DFT results

Within DFT-LDA, lithium aluminium oxide in P41212 is found to have an electron effective mass m* of 0.48 m₀. Within r2SCAN meta-GGA, Sr3SnSeS3 in Cm is found to have an electron effective mass m* of 0.19 m₀. Within DFT (PBE), rutile SnO2 in P42/mnm is found to have an electron effective mass m* of 0.17 m₀. As measured, it has an electron mass of 0.3 m_e (density-of-states). 3C-SiC in F-43m (+3.6% shear strain between [001] and [110]) was studied in r2SCAN meta-GGA (remark: doubtful), where its electron effective mass m* equals 0.29 m₀. In the lab, unstrained SiC (zincblende, F-43m) shows an electron mass of 0.31 m_e. Within DFT (PBEsol), ScInN2 in P3m1 (4 + 4 superlattice) is found to have an electron effective mass m* of 0.20 m₀. Within DFT-LDA, wurtzite AlN in P63mc (-1% biaxial strain in the (0001) plane) is found to have an electron effective mass m* of 0.34 m₀. Within r2SCAN meta-GGA, KAs4O6Cl in P6/mmm (remark: doubtful) is found to have an electron effective mass m* of 0.40 m₀. Y3InSb4O16 in P2 was studied in r2SCAN meta-GGA, where its electron effective mass m* equals 0.39 m₀. Within AM05, aluminium arsenide is found to have an electron effective mass m* of 0.32 m₀. In the lab, AlAs (F-43m) shows an electron mass of 0.71 m_e (density-of-states, X minimum). Within r2SCAN+D3(BJ), HfZrCl8 in P-1 (SL with (m, n) = (2, 2)) (remark: doubtful) is found to have an electron effective mass m* of 4.72 m₀. CsH2SbO4 in P21 was studied in PBE+D3(BJ), where its electron effective mass m* equals 0.64 m₀. Within DFT-LDA, ilmenite-type magnesium metastannate is found to have an electron effective mass m* of 0.29 m₀. zinc telluride was studied in DFT (PBEsol), where its electron effective mass m* equals 0.08 m₀. In the lab, ZnTe (F-43m) shows an electron mass of 0.124 m_e. β-cristobalite silicon(IV) oxide in I-42d (uniaxial strain ∥ [001]: +2%, transverse dimensions constant) was studied in DFT (PBEsol), where its electron effective mass m* equals 0.55 m₀. As measured, SiO2 (amorphous) has an electron mass of 0.5 m_e (film, tunnelling effective mass, thermally grown thin oxide, Fowler-Nordheim tunnelling). Within BLYP, BST 50/50 in Fm-3m (uniaxial strain ∥ [111]: -4.5%, transverse dimensions constant) is found to have an electron effective mass m* of 0.54 m₀. cubic BAs in F-43m (+1% biaxial strain in the (001) plane) was studied in PBE+D4, where its electron effective mass m* equals 0.30 m₀.